Calculated properties

DFT-r2SCAN run on ZrAl3-type Pd3Mg, point defect S_i finished: S binding energy (one added atom) = 0.22 eV, volume change on inserting one S atom = 23.8 Å³, ΔM_tot of the cell on adding one S atom = 0.00 Bohr magnetons